Simulation summary

Ca3In2As4 (space group Pnnm), Sn on In's site, in the growth that favours it most by r2SCAN+rVV10 with HSE06 band edges => formation energy with Fermi level at valence band top (charge +1) -0.06 eV, formation energy with Fermi level at valence band top (charge 0) 0.80 eV, formation energy with Fermi level at valence band top (charge -1) 1.74 eV
SrPdZn2Ga (space group Imm2) by r2SCAN => states at the Fermi level per eV per atom of its element (Sr 4d) 0.43, states at the Fermi level per eV per atom of its element (Pd 4d) 0.21, states at the Fermi level per eV per atom of its element (Zn 3d) 0.009, states at the Fermi level per eV per atom of its element (Ga 4s) 0.056, states at the Fermi level per eV per atom of its element (Ga 4p) 0.60
CaAg8 (space group No. 139) by r2SCAN => interband ε2 (3 eV) 1.6, interband ε2 (5 eV) 4.5
InAl2P2As (space group I-4m2), -4.5% biaxial strain in the (110) plane by WC => energy relative to the unstrained cell 34.27 meV/atom, mean in-plane stress, positive in tension -5.548 GPa
LiSi (lithium monosilicide) (space group No. 88) by r2SCAN + SOC (remark: The undoped crystal's own electrons and holes change the coefficient by 10 μV/K or more up to 10¹⁹ per cm³ at 300 K, up to 10²⁰ at 600 K and up to 10²⁰ at 900 K, and the second set's often at heavier doping and lower temperature too. Those values, of which some even have their sign reversed, hang on the gap, and on giving electrons and holes the same relaxation time. r2SCAN usually makes a gap too narrow. HSE06 gives these bands a gap of 0.23 eV) => undoped Seebeck coefficient (a, 300 K) -85 μV/K, undoped Seebeck coefficient (a, 600 K) -59 μV/K, undoped Seebeck coefficient (a, 900 K) -41 μV/K, undoped Seebeck coefficient (c, 300 K) 8 μV/K, undoped Seebeck coefficient (c, 600 K) 13 μV/K, undoped Seebeck coefficient (c, 900 K) 8 μV/K
Mo2Be3B2 (space group No. 12) by r2SCAN => volume 9 Å³/atom
HfCoGa2 (space group No. 107) by r2SCAN => bulk modulus 155 GPa
ScPt5Sb (space group P4/mmm) by r2SCAN => nearest neighbours (Pt–Sb) 2.69 Å, nearest neighbours (Pt–Pt) 2.81 Å, nearest neighbours (Sc–Pt) 2.81 Å